rhombohedral MgGdPd4In2 (R-3m, #166) by mBEEF → density of states within about 0.2 eV of the Fermi energy 0.362 states/eV per atom, electron spin polarization in an energy window around EF 3.81 %, highest spin magnetic moment among all atomic sites 6.912 Bohr magnetons